Computed values

Ga2Al4N3As3 (Cm) ([100] axis strained by +1.6%, remaining dimensions unchanged) was studied in PBEsol, where its D(E) averaged from about 0.4 eV below to about 0.4 eV above EF equals 0.099 states/eV per atom, its strain energy equals 1.708 meV atom⁻¹ and its tension-positive uniaxial stress equals 1.674 GPa.
RuNiPd4 (Amm2) was studied in PBEsol+DMFT, where its largest long-lived d-shell local moment in the paramagnetic state equals 0.736 μB and its maximum instantaneous local moment of a d shell equals 1.759 μB.
Within PBEsol, Pd2Ni2GeTa (P4mm) is found to have a D(E) averaged from about 0.2 eV below to about 0.2 eV above EF of 0.437 states/eV per atom.
Mg4Sn3GeAs8 (P1) (+1% uniaxial strain along [001]) was studied in mBEEF, where its directional harmonic mean hole mass ⟨1/mh*⟩⁻¹ equals 0.255 mₑ.
Within HSE06, Ru2CoAl4 (R-3m) is found to have a D(E) averaged from about 0.2 eV below to about 0.2 eV above EF of 0.281 states/eV per atom.
ordered ZnS0.6Se0.2Te0.2 (Imm2) was studied in revPBE0+SOC, where its computed smallest direct gap equals 2.545 eV.
the MnRu (1 1 1) surface (Pm-3m) (terminated by half a layer of Ru, with Mn beneath) was studied in r2SCAN, where its change in distance of the outermost Ru atoms from the slab midplane on relaxation equals -0.38 angstrom.
FrKF4 (C2/c) was studied in r2SCAN shifted to the HSE06 gap, where its long-wavelength limit of the optical refractive index n∞ equals 1.47, its clamped-ion dielectric permittivity ε(∞) equals 2.16, its refractive index at 589 nm equals 1.50, its long-wavelength Δn equals 0.257, its birefringence Δn at 589 nm equals 0.306 and its Abbe's number equals 19.
Within r2SCAN, Ti3Fe2Be (P4/mmm) is found to have a color coordinate L* of 80, a CIELAB a* of 0.00, a b* value of 1 and a CIELAB chroma C* of 1.
TiRu2AgAl2 (Cmmm) was studied in r2SCAN, where its lowest ω_opt(Γ) (< 0 if imaginary) equals 123.8 1/cm.
Co3RuAl4 (R-3m) was studied in r2SCAN, where its bulk modulus B equals 204 GPa.
Within r2SCAN+rVV10, KU2Se6 (Immm) is found to have an unscreened intraband plasma energy of 3.64 eV, a minimum Drude plasma frequency over polarization directions of 0.15 eV, a lowest plasmon energy of 15.50 eV, a solar-weighted absorptance of an optically thick sample of 62 % and a bandwidth of hyperbolic dispersion of 1.33 eV.
Within r2SCAN+rVV10 with HSE06 band edges, perovskite CaSnO3(001) grown on GaAs(110) is found to have a valence band offset Ev(film) − Ev(substrate) of -3.69 eV and a conduction band offset Ec(film) − Ec(substrate) of -0.786 eV.
Within r2SCAN+rVV10, NaPaSe2S (Cmcm) is found to have a conduction-band density-of-states effective mass of 16 mₑ, a NC (300 K) of 1.6e+21 per cm³, an energy separation to the next conduction band of 0.00 eV, a mh of 1.1 mₑ, a density-of-states mass md* for holes of 2.3 mₑ and a 300 K effective density of valence-band states NV of 8.7e+19 per cm³.
Mo3S3Se2Te (Cm) (-0.75% biaxial strain in the (001) plane) was studied in MACE-MPA-0+D3(BJ) (machine-learned potential) (remark: without LO-TO splitting), where its maximum zone-center phonon frequency (no LO-TO splitting) equals 424 1/cm.
PdInSn2 (P21/m) was studied in r2SCAN, where its N(EF) including spin-orbit coupling equals 0.41 per eV per atom.